Calculated properties

Compound  Symmetry  System  Theory  Remark  Result
zinc blende BeSe  F-43m  hole-type charge carriers  r2SCAN with spin–orbit coupling  -  thermoelectric power at 900 K and a carrier density of 1e+18 cm⁻³ 661 μV/K; thermoelectric power at 900 K and a carrier density of 1e+19 cm⁻³ 464 μV/K; thermoelectric power at 900 K and a carrier density of 1e+20 cm⁻³ 273 μV/K; thermoelectric power at 900 K and a carrier density of 1e+21 cm⁻³ 122 μV/K
monoclinic Cu2ZnSnTe3Se  Cm  hole-type charge carriers  HSE06 with spin–orbit coupling  -  thermoelectric power at 900 K and a carrier density of 1e+18 cm⁻³ -43 μV/K; thermoelectric power at 900 K and a carrier density of 1e+19 cm⁻³ 170 μV/K; thermoelectric power at 900 K and a carrier density of 1e+20 cm⁻³ 214 μV/K; thermoelectric power at 900 K and a carrier density of 1e+21 cm⁻³ 97 μV/K
orthorhombic In5As3Se3  Pmm2  hole-type charge carriers  r2SCAN with spin–orbit coupling  The undoped crystal's own electrons and holes change the coefficient by 10 μV/K or more up to 10¹⁹ per cm³ at 600 K and up to 10¹⁹ at 900 K, and the second set's often at heavier doping and lower temperature too. Those values, of which some even have their sign reversed, hang on the gap, and on giving electrons and holes the same relaxation time. r2SCAN usually makes a gap too narrow. HSE06 gives these bands a gap of 0.85 eV  thermoelectric power at 900 K and a carrier density of 1e+18 cm⁻³ -190 μV/K; thermoelectric power at 900 K and a carrier density of 1e+19 cm⁻³ 161 μV/K; thermoelectric power at 900 K and a carrier density of 1e+20 cm⁻³ 261 μV/K; thermoelectric power at 900 K and a carrier density of 1e+21 cm⁻³ 96 μV/K
orthorhombic NaCuZrS3  Cmcm  negative charge carriers (e⁻)  HSE06 with spin–orbit coupling  -  thermoelectric power at 900 K and a carrier density of 1e+18 cm⁻³ -714 μV/K; thermoelectric power at 900 K and a carrier density of 1e+19 cm⁻³ -517 μV/K; thermoelectric power at 900 K and a carrier density of 1e+20 cm⁻³ -321 μV/K; thermoelectric power at 900 K and a carrier density of 1e+21 cm⁻³ -129 μV/K
monoclinic Sm2(CN2)3  C2/m  negative charge carriers (e⁻)  DFT-HSE06  -  thermoelectric power at 900 K and a carrier density of 1e+18 cm⁻³ -690 μV/K; thermoelectric power at 900 K and a carrier density of 1e+19 cm⁻³ -492 μV/K; thermoelectric power at 900 K and a carrier density of 1e+20 cm⁻³ -294 μV/K; thermoelectric power at 900 K and a carrier density of 1e+21 cm⁻³ -99 μV/K
chalcopyrite MgGeSb2  -  hole-type charge carriers  HSE06 with spin–orbit coupling  -  thermoelectric power at 900 K and a carrier density of 1e+18 cm⁻³ 492 μV/K; thermoelectric power at 900 K and a carrier density of 1e+19 cm⁻³ 370 μV/K; thermoelectric power at 900 K and a carrier density of 1e+20 cm⁻³ 198 μV/K; thermoelectric power at 900 K and a carrier density of 1e+21 cm⁻³ 77 μV/K
monoclinic BeSnAsP  Cc  negative charge carriers (e⁻)  HSE06 with spin–orbit coupling  -  thermoelectric power at 900 K and a carrier density of 1e+18 cm⁻³ -627 μV/K; thermoelectric power at 900 K and a carrier density of 1e+19 cm⁻³ -430 μV/K; thermoelectric power at 900 K and a carrier density of 1e+20 cm⁻³ -244 μV/K; thermoelectric power at 900 K and a carrier density of 1e+21 cm⁻³ -126 μV/K
monoclinic InAsS  P2_1/m  negative charge carriers (e⁻)  HSE06 with spin–orbit coupling  -  thermoelectric power at 900 K and a carrier density of 1e+21 cm⁻³ -112 μV/K
rhombohedral Sr3InRhO6  R-3c  negative charge carriers (e⁻)  HSE06 with spin–orbit coupling  -  thermoelectric power at 900 K and a carrier density of 1e+18 cm⁻³ -529 μV/K; thermoelectric power at 900 K and a carrier density of 1e+19 cm⁻³ -333 μV/K; thermoelectric power at 900 K and a carrier density of 1e+20 cm⁻³ -154 μV/K
orthorhombic Li2PdO2  Immm  negative charge carriers (e⁻)  r2SCAN with spin–orbit coupling  -  thermoelectric power at 900 K and a carrier density of 1e+18 cm⁻³ -739 μV/K; thermoelectric power at 900 K and a carrier density of 1e+19 cm⁻³ -542 μV/K; thermoelectric power at 900 K and a carrier density of 1e+20 cm⁻³ -345 μV/K; thermoelectric power at 900 K and a carrier density of 1e+21 cm⁻³ -165 μV/K
monoclinic TiSnF6  C2/c  negative charge carriers (e⁻)  r2SCAN with spin–orbit coupling  The electrons are so heavy that they may hop rather than move in bands, which the calculation assumes  thermoelectric power at 900 K and a carrier density of 1e+18 cm⁻³ -887 μV/K; thermoelectric power at 900 K and a carrier density of 1e+19 cm⁻³ -689 μV/K; thermoelectric power at 900 K and a carrier density of 1e+20 cm⁻³ -490 μV/K; thermoelectric power at 900 K and a carrier density of 1e+21 cm⁻³ -292 μV/K
trigonal InGeTaO6  P-31c  hole-type charge carriers  r2SCAN with spin–orbit coupling  -  thermoelectric power at 900 K and a carrier density of 1e+18 cm⁻³ 881 μV/K; thermoelectric power at 900 K and a carrier density of 1e+19 cm⁻³ 683 μV/K; thermoelectric power at 900 K and a carrier density of 1e+20 cm⁻³ 484 μV/K; thermoelectric power at 900 K and a carrier density of 1e+21 cm⁻³ 286 μV/K
monoclinic CrO2F2  P2_1/c  negative charge carriers (e⁻)  r2SCAN with spin–orbit coupling  The electrons are so heavy that they may hop rather than move in bands, which the calculation assumes  thermoelectric power at 900 K and a carrier density of 1e+18 cm⁻³ -876 μV/K; thermoelectric power at 900 K and a carrier density of 1e+19 cm⁻³ -677 μV/K; thermoelectric power at 900 K and a carrier density of 1e+20 cm⁻³ -479 μV/K; thermoelectric power at 900 K and a carrier density of 1e+21 cm⁻³ -280 μV/K
hexagonal Rb2TiSi3O9  P6_3/m  hole-type charge carriers  r2SCAN with spin–orbit coupling  -  thermoelectric power at 900 K and a carrier density of 1e+18 cm⁻³ 858 μV/K; thermoelectric power at 900 K and a carrier density of 1e+19 cm⁻³ 659 μV/K; thermoelectric power at 900 K and a carrier density of 1e+20 cm⁻³ 461 μV/K; thermoelectric power at 900 K and a carrier density of 1e+21 cm⁻³ 263 μV/K
rhombohedral CdAlAsSe  R3m  negative charge carriers (e⁻)  HSE06 with spin–orbit coupling  -  thermoelectric power at 900 K and a carrier density of 1e+18 cm⁻³ -374 μV/K; thermoelectric power at 900 K and a carrier density of 1e+19 cm⁻³ -189 μV/K; thermoelectric power at 900 K and a carrier density of 1e+20 cm⁻³ -74 μV/K
orthorhombic Hg2CdTeSe2  Cmc2_1  negative charge carriers (e⁻)  HSE06 with spin–orbit coupling  -  thermoelectric power at 900 K and a carrier density of 1e+18 cm⁻³ -164 μV/K; thermoelectric power at 900 K and a carrier density of 1e+19 cm⁻³ -113 μV/K
TlIn3F10  Pmma  holes  r2SCAN with spin–orbit coupling  The holes are so heavy that they may hop rather than move in bands, which the calculation assumes  thermoelectric power at 900 K and a carrier density of 1e+18 cm⁻³ 818 μV/K; thermoelectric power at 900 K and a carrier density of 1e+19 cm⁻³ 620 μV/K; thermoelectric power at 900 K and a carrier density of 1e+20 cm⁻³ 421 μV/K; thermoelectric power at 900 K and a carrier density of 1e+21 cm⁻³ 218 μV/K
monoclinic LaSe2  P2_1/c  negative charge carriers (e⁻)  r2SCAN with spin–orbit coupling  The undoped crystal's own electrons and holes change the coefficient by 10 μV/K or more up to 10¹⁸ per cm³ at 600 K and up to 10¹⁹ at 900 K, and the second set's often at heavier doping and lower temperature too. Those values, of which some even have their sign reversed, hang on the gap, and on giving electrons and holes the same relaxation time. r2SCAN usually makes a gap too narrow. HSE06 gives these bands a gap of 0.66 eV  thermoelectric power at 900 K and a carrier density of 1e+18 cm⁻³ 129 μV/K; thermoelectric power at 900 K and a carrier density of 1e+19 cm⁻³ -138 μV/K; thermoelectric power at 900 K and a carrier density of 1e+20 cm⁻³ -146 μV/K
wollastonite (CaSiO3)  P-1  hole-type charge carriers  r2SCAN with spin–orbit coupling  The holes are so heavy that they may hop rather than move in bands, which the calculation assumes  thermoelectric power at 900 K and a carrier density of 1e+18 cm⁻³ 838 μV/K; thermoelectric power at 900 K and a carrier density of 1e+19 cm⁻³ 640 μV/K; thermoelectric power at 900 K and a carrier density of 1e+20 cm⁻³ 441 μV/K; thermoelectric power at 900 K and a carrier density of 1e+21 cm⁻³ 245 μV/K
cubic HfW2O8  -  hole-type charge carriers  r2SCAN with spin–orbit coupling  The holes are so heavy that they may hop rather than move in bands, which the calculation assumes  thermoelectric power at 900 K and a carrier density of 1e+18 cm⁻³ 817 μV/K; thermoelectric power at 900 K and a carrier density of 1e+19 cm⁻³ 619 μV/K; thermoelectric power at 900 K and a carrier density of 1e+20 cm⁻³ 420 μV/K; thermoelectric power at 900 K and a carrier density of 1e+21 cm⁻³ 218 μV/K
orthorhombic HfO2  Pbca  hole-type charge carriers  r2SCAN with spin–orbit coupling  -  thermoelectric power at 900 K and a carrier density of 1e+18 cm⁻³ 784 μV/K; thermoelectric power at 900 K and a carrier density of 1e+19 cm⁻³ 585 μV/K; thermoelectric power at 900 K and a carrier density of 1e+20 cm⁻³ 387 μV/K; thermoelectric power at 900 K and a carrier density of 1e+21 cm⁻³ 187 μV/K
tetragonal YOF  P4/nmm  negative charge carriers (e⁻)  r2SCAN with spin–orbit coupling  -  thermoelectric power at 900 K and a carrier density of 1e+18 cm⁻³ -563 μV/K; thermoelectric power at 900 K and a carrier density of 1e+19 cm⁻³ -366 μV/K; thermoelectric power at 900 K and a carrier density of 1e+20 cm⁻³ -180 μV/K
tetragonal Zn2SiO4  I-42m  hole-type charge carriers  HSE06 with spin–orbit coupling  -  thermoelectric power at 900 K and a carrier density of 1e+18 cm⁻³ 808 μV/K; thermoelectric power at 900 K and a carrier density of 1e+19 cm⁻³ 609 μV/K; thermoelectric power at 900 K and a carrier density of 1e+20 cm⁻³ 412 μV/K; thermoelectric power at 900 K and a carrier density of 1e+21 cm⁻³ 226 μV/K
monoclinic Sr2GaGeP  P2_1/m  negative charge carriers (e⁻)  HSE06 with spin–orbit coupling  -  thermoelectric power at 900 K and a carrier density of 1e+18 cm⁻³ 75 μV/K; thermoelectric power at 900 K and a carrier density of 1e+19 cm⁻³ -82 μV/K; thermoelectric power at 900 K and a carrier density of 1e+20 cm⁻³ -270 μV/K; thermoelectric power at 900 K and a carrier density of 1e+21 cm⁻³ -104 μV/K
pyrite-type MgSe2  Pa-3  electrons  r2SCAN with spin–orbit coupling  -  thermoelectric power at 900 K and a carrier density of 1e+18 cm⁻³ -779 μV/K; thermoelectric power at 900 K and a carrier density of 1e+19 cm⁻³ -581 μV/K; thermoelectric power at 900 K and a carrier density of 1e+20 cm⁻³ -383 μV/K; thermoelectric power at 900 K and a carrier density of 1e+21 cm⁻³ -192 μV/K
monoclinic BaMoO4  P2_1/m  negative charge carriers (e⁻)  r2SCAN with spin–orbit coupling  The electrons are so heavy that they may hop rather than move in bands, which the calculation assumes  thermoelectric power at 900 K and a carrier density of 1e+18 cm⁻³ -886 μV/K; thermoelectric power at 900 K and a carrier density of 1e+19 cm⁻³ -687 μV/K; thermoelectric power at 900 K and a carrier density of 1e+20 cm⁻³ -489 μV/K; thermoelectric power at 900 K and a carrier density of 1e+21 cm⁻³ -290 μV/K
TlLuS2  R-3m  holes  r2SCAN with spin–orbit coupling  -  thermoelectric power at 900 K and a carrier density of 1e+18 cm⁻³ 532 μV/K; thermoelectric power at 900 K and a carrier density of 1e+19 cm⁻³ 337 μV/K; thermoelectric power at 900 K and a carrier density of 1e+20 cm⁻³ 158 μV/K
orthorhombic Y3BiO6  Cmc2_1  hole-type charge carriers  r2SCAN with spin–orbit coupling  -  thermoelectric power at 900 K and a carrier density of 1e+18 cm⁻³ 724 μV/K; thermoelectric power at 900 K and a carrier density of 1e+19 cm⁻³ 526 μV/K; thermoelectric power at 900 K and a carrier density of 1e+20 cm⁻³ 330 μV/K; thermoelectric power at 900 K and a carrier density of 1e+21 cm⁻³ 145 μV/K
orthorhombic Bi2MoO6  -  hole-type charge carriers  r2SCAN with spin–orbit coupling  -  thermoelectric power at 900 K and a carrier density of 1e+18 cm⁻³ 774 μV/K; thermoelectric power at 900 K and a carrier density of 1e+19 cm⁻³ 576 μV/K; thermoelectric power at 900 K and a carrier density of 1e+20 cm⁻³ 378 μV/K; thermoelectric power at 900 K and a carrier density of 1e+21 cm⁻³ 187 μV/K
rhombohedral ZrP2Se6  R3  hole-type charge carriers  HSE06 with spin–orbit coupling  -  thermoelectric power at 900 K and a carrier density of 1e+18 cm⁻³ 756 μV/K; thermoelectric power at 900 K and a carrier density of 1e+19 cm⁻³ 558 μV/K; thermoelectric power at 900 K and a carrier density of 1e+20 cm⁻³ 360 μV/K; thermoelectric power at 900 K and a carrier density of 1e+21 cm⁻³ 162 μV/K
orthorhombic Ba4PtTi2O10  Cmce  negative charge carriers (e⁻)  HSE06 with spin–orbit coupling  -  thermoelectric power at 900 K and a carrier density of 1e+18 cm⁻³ -733 μV/K; thermoelectric power at 900 K and a carrier density of 1e+19 cm⁻³ -535 μV/K; thermoelectric power at 900 K and a carrier density of 1e+20 cm⁻³ -337 μV/K; thermoelectric power at 900 K and a carrier density of 1e+21 cm⁻³ -142 μV/K
BaSF  C2/m  electrons  r2SCAN with spin–orbit coupling  -  thermoelectric power at 900 K and a carrier density of 1e+18 cm⁻³ -787 μV/K; thermoelectric power at 900 K and a carrier density of 1e+19 cm⁻³ -589 μV/K; thermoelectric power at 900 K and a carrier density of 1e+20 cm⁻³ -391 μV/K; thermoelectric power at 900 K and a carrier density of 1e+21 cm⁻³ -194 μV/K